Computed values

At the r2SCAN+rVV10 level, HgBr2 (P-3m1) shows a mean atoms-in-molecules (AIM) basin volume for Hg of 20.9 Å3 and a mean atoms-in-molecules (AIM) basin volume for Br of 33.5 Å3. At the r2SCAN level, AuIn$_3$O$_6$ (P-1) shows a mean atoms-in-molecules (AIM) basin volume for Au of 16.3 Å3, a mean atoms-in-molecules (AIM) basin volume for In of 11.7 Å3 and a mean atoms-in-molecules (AIM) basin volume for O of 12.0 Å3.